Simulation summary

[r²SCAN] HfTiAuN [Cmcm]: ωp = 3.18 eV, rms electron group velocity at EF = 4.46 ×10⁵ m/s, electrical resistivity times electron MFP = 23.7 ×10⁻¹⁶ Ω m², lowest free-carrier plasma energy = 2.33 eV, largest principal plasma frequency = 3.89 eV, ρ0λ along the best axis = 17.3 ×10⁻¹⁶ Ω m²
[r²SCAN] V3CrMn2 [P4/mmm]: ωp = 4.34 eV, rms electron group velocity at EF = 4.93 ×10⁵ m/s, electrical resistivity times electron MFP = 14.0 ×10⁻¹⁶ Ω m², lowest free-carrier plasma energy = 4.14 eV, largest principal plasma frequency = 4.44 eV, ρ0λ along the best axis = 13.0 ×10⁻¹⁶ Ω m²
[r²SCAN] Mg2Ag2Ga [Cmc21]: ωp = 5.70 eV, rms electron group velocity at EF = 9.62 ×10⁵ m/s, electrical resistivity times electron MFP = 15.8 ×10⁻¹⁶ Ω m², lowest free-carrier plasma energy = 4.64 eV, largest principal plasma frequency = 6.96 eV, ρ0λ along the best axis = 11.2 ×10⁻¹⁶ Ω m²
[r²SCAN] Y3Co4 [Immm]: ωp = 1.11 eV, rms electron group velocity at EF = 2.20 ×10⁵ m/s, electrical resistivity times electron MFP = 102 ×10⁻¹⁶ Ω m², lowest free-carrier plasma energy = 0.71 eV, largest principal plasma frequency = 1.57 eV, ρ0λ along the best axis = 54.4 ×10⁻¹⁶ Ω m²
[r²SCAN] BaSr7Nb8O24 [Pm-3m]: ωp = 4.74 eV, rms electron group velocity at EF = 6.88 ×10⁵ m/s, electrical resistivity times electron MFP = 15.1 ×10⁻¹⁶ Ω m²
[r²SCAN] Ca4Mg3Al [P4/mmm]: ωp = 4.88 eV, rms electron group velocity at EF = 6.45 ×10⁵ m/s, electrical resistivity times electron MFP = 14.2 ×10⁻¹⁶ Ω m², lowest free-carrier plasma energy = 4.48 eV, largest principal plasma frequency = 5.07 eV, ρ0λ along the best axis = 13.1 ×10⁻¹⁶ Ω m²
[r²SCAN] MgAu2Zn2Ga2 [C2/m]: ωp = 7.28 eV, rms electron group velocity at EF = 12.7 ×10⁵ m/s, electrical resistivity times electron MFP = 12.2 ×10⁻¹⁶ Ω m², lowest free-carrier plasma energy = 6.67 eV, largest principal plasma frequency = 7.57 eV, ρ0λ along the best axis = 11.3 ×10⁻¹⁶ Ω m²
[r²SCAN] CaPd2Al2 [I4/mmm]: ωp = 5.73 eV, rms electron group velocity at EF = 7.10 ×10⁵ m/s, electrical resistivity times electron MFP = 11.2 ×10⁻¹⁶ Ω m², lowest free-carrier plasma energy = 4.20 eV, largest principal plasma frequency = 6.35 eV, ρ0λ along the best axis = 9.06 ×10⁻¹⁶ Ω m²